First-principles data

- theta-Al2Cu, interstitial nitrogen atom (N_i): DFT (r2SCAN) N binding energy (one added atom) 1.40 eV, excess volume of the cell with one added N atom over the pristine cell 6.5 Å^3, change in the cell's net magnetic moment due to a single nitrogen interstitial 0.00 μB